Q: What does r2SCAN+U give for alpha-calcium chromite?
A: The per-atom electron population of the occupied Cr(3d) states is 4.1, the centroid of the occupied Cr 3d PDOS (E_VBM = 0) is -2.31 eV, the per-atom electron population of the occupied O(2p) states is 5.1 and the centroid of the occupied O 2p PDOS (E_VBM = 0) is -3.54 eV.

Q: What does r2SCAN+rVV10 give for C₄H₁₀CdCl₄F₆N₂ (space group C2/c, No. 15)?
A: The per-atom electron population of the occupied N(2p) states is 3.9, the centroid of the occupied N 2p PDOS (E_VBM = 0) is -7.39 eV, the per-atom electron population of the occupied H(1s) states is 0.5, the centroid of the occupied H 1s PDOS (E_VBM = 0) is -6.29 eV, the per-atom electron population of the occupied Cd(4d) states is 10 and the centroid of the occupied Cd 4d PDOS (E_VBM = 0) is -6.32 eV.

Q: What does r2SCAN+rVV10 give for InTa2Te4 (space group Imm2)?
A: The per-atom electron population of the occupied In(5s) states is 1.8, the mean energy of the filled indium 5s states measured from the Fermi level is -3.95 eV, the per-atom electron population of the occupied In(5p) states is 1.2, the per-atom electron population of the occupied Ta(5d) states is 4.2, the mean energy of the filled tantalum 5d states measured from the Fermi level is -2.28 eV and the per-atom electron population of the occupied Te(5s) states is 1.7.

Task: estimate the DFT-r2SCAN result for AgMg₂Pd₂Zn₅ (space group P4/mbm, No. 127).
Answer: per-atom electron population of the occupied Pd(4d) states 9.6, mean energy of the filled palladium 4d states measured from the Fermi level -3.67 eV, per-atom electron population of the occupied Ag(4d) states 9.9, mean energy of the filled silver 4d states measured from the Fermi level -5.29 eV, per-atom electron population of the occupied Zn(3d) states 10 and mean energy of the filled zinc 3d states measured from the Fermi level -7.69 eV

Task: estimate the DFT-r2SCAN result for La₃Ni₆Zn₂ (space group Im3̄m, No. 229).
Answer: per-atom electron population of the occupied La(5d) states 2.7, mean energy of the filled lanthanum 5d states measured from the Fermi level -2.56 eV, per-atom electron population of the occupied La(4f) states 0.2, mean energy of the filled lanthanum 4f states measured from the Fermi level -1.93 eV, per-atom electron population of the occupied Ni(3d) states 8.9 and mean energy of the filled nickel 3d states measured from the Fermi level -1.87 eV

Q: What does DFT-r2SCAN give for GeNi₆Sb (space group P4/mmm, No. 123)?
A: The per-atom electron population of the occupied Sb(5s) states is 1.6, the mean energy of the filled antimony 5s states measured from the Fermi level is -11.18 eV, the per-atom electron population of the occupied Sb(5p) states is 3.5 and the mean energy of the filled antimony 5p states measured from the Fermi level is -5.65 eV.

Task: estimate the DFT-r2SCAN result for FeGe₂RhSr (space group I4̄m2, No. 119).
Answer: per-atom electron population of the occupied Ge(4p) states 3.2 and mean energy of the filled germanium 4p states measured from the Fermi level -3.07 eV

Task: estimate the DFT-r2SCAN result for CaLaPt₁₀Sb₂ (space group R3̄, No. 148).
Answer: per-atom electron population of the occupied La(5d) states 2.1, mean energy of the filled lanthanum 5d states measured from the Fermi level -3.42 eV, per-atom electron population of the occupied La(4f) states 0.2, mean energy of the filled lanthanum 4f states measured from the Fermi level -2.12 eV, per-atom electron population of the occupied Pt(5d) states 9.0 and mean energy of the filled platinum 5d states measured from the Fermi level -3.22 eV